Calculated properties

We ran AM05 on BiVNbTi (I4/mmm) (remark: doubtful: it includes the strain energy of another functional's geometry) and found that its energy of formation is 0.06 eV per atom.
We ran r2SCAN on BiAgOTe (P4/nmm) and found that its elastic constant (C11) is 125 GPa, its elastic constant (C12) is 55.3 GPa, its elastic constant (C13) is 47.7 GPa, its elastic constant (C33) is 99.2 GPa, its elastic constant (C44) is 20.6 GPa and its elastic constant (C66) is 42.0 GPa.
When Ga3AsS2 (Immm) is calculated with HSE06, the lowest optical phonon at the zone centre (negative if imaginary) is -60.20 cm⁻¹.
When ordered PbZnS0.5Te1.5 (Pm) is calculated with OFR2 (remark: doubtful: it includes the strain energy of another functional's geometry), the energy of formation is -0.43 eV per atom.
We ran r2SCAN on Ni19Ge12 (C2) and found that its mean on site force constant (Ni) is 136 N/m and its mean on site force constant (Ge) is 151 N/m.
We ran r2SCAN on Sc3Ir2Ag (P4/mmm) and found that its interband ε2 (0.5 eV) is 63, its interband ε2 (0.75 eV) is 43, its interband ε2 (1 eV) is 47, its interband ε2 (1.25 eV) is 37, its interband ε2 (1.5 eV) is 21 and its interband ε2 (2 eV) is 11.
We ran HSE06+D3 on a neutral S vacancy (site 1 of 7) in P2S7 (P-1) (36-atom cell) and found that its mean outward shift of the defect site's first shell of neighbours is -0.045 Å and its largest shift of a host atom is 0.490 Å.
When Ag7Sn (Fm-3m) is calculated with r²SCAN+rVV10, from the optical spectrum, the plasma energy of the free electrons is 6.37 eV.
We ran r2SCAN on nickel germanate (Fd-3m) and found that its volume is 9.9 Å³ per atom.
We ran PET-OMat-S (machine-learned potential) on AlGa2Mn3 (Cmmm) (sheared by +4.5% between the [010] and [001] axes) and found that its energy relative to the unstrained cell is 7.912 meV/atom and its shear stress is 4.294 GPa.
When Li3V5O10 (P-1) is calculated with r²SCAN+U, the nearest neighbours (V–O) is 1.75 Å and the nearest neighbours (Li–O) is 1.93 Å.
When HgAsBr (P2_1/m) is calculated with r²SCAN+rVV10, the distance to the next valence band is 0.94 eV.